| Formula | Space group | Method | Result |
|---|---|---|---|
| Sr2IrAl2 | #12 | r²SCAN | unit cell volume (20 atoms) 532.9 Å³ |
| Ti5InSb2 | #140 | r²SCAN | unit cell volume (Z = 4) 595.8 Å³; volume per atom 18.62 Å³ |
| GeSiO4 | #119 | PET-MAD-S 1.6+D3(BJ) (machine-learned potential) | unit cell volume 112.3 Å³; number of formula units Z 2; volume per atom 9.354 Å³ |
| ReMoS3Te | #156 | rev-vdW-DF2 | unit cell volume (Z = 1) 115.0 Å³; volume per atom 19.17 Å³ |
| Ti2Ni2InSb | I-42d | HISS | unit cell volume (Z = 4) 401.8 Å³ |
| NbW | #221 | GGA-PBE | unit cell volume 34.04 Å³; number of formula units Z 1 |
| NaCl-type GaTe | - | rSCAN | unit cell volume (Z = 4) 200.0 Å³ |
| Rb2ZnBe2Te4 | Ibam | r2SCAN+rVV10 | unit cell volume 1075 Å³; number of atoms in the cell 36 |
| ordered Cd0.2Hg0.2Zn0.6S | #6 | r²SCAN | unit cell volume 437.9 Å³; number of atoms in the cell 20 |
| MgSO4 | #82 | HSE06 | unit cell volume (12 atoms) 210.8 Å³ |
| Er2FeCo2 | #64 | r²SCAN | unit cell volume 346.4 Å³; number of atoms in the cell 20 |
| CeIn4 | #74 | GGA-PBE | unit cell volume (20 atoms) 527.6 Å³ |